DFT (r2SCAN) run on RuU3Cs2O12 (R-3m, no. 166) finished: formation energy relative to the convex hull = 16 meV atom⁻¹, E_coh per atom = 6.00 eV/atom, ρ = 6.53 g cm⁻³, SOC-corrected formation energy = -2.813 eV/atom
r2SCAN-L run on Pd3IrGe2Si2 (Pm, no. 6), As dopant on a Ge site (As_{Ge}) (site 2 of 2), x_As = 12.5% finished: density of states within about 0.4 eV of the Fermi energy = 0.274 states/eV per atom
DFT (r2SCAN) run on Ag4MgLa5 (P4/mmm, no. 123) finished: average partial charge on lanthanum by Bader partitioning = 1.19 e, average partial charge on magnesium by Bader partitioning = -0.51 e, average partial charge on silver by Bader partitioning = -1.35 e
PBE0 run on CuFeS2 (I-42d) finished: Debye temperature = 318 K; vs measured: Debye temperature 294 K (chalcopyrite)